DFT results

[r2SCAN meta-GGA] MgZnO2 (space group P3m1): hydrostatic piezoelectric strain constant = 2.3 pC/N, minimum principal converse piezoelectric coefficient d with the field along the polar axis = -7.1 pC/N, maximum shear-mode piezoelectric charge coefficient = 20.2 pC/N, maximum thickness-shear electromechanical coupling coefficient k² = 21.7 %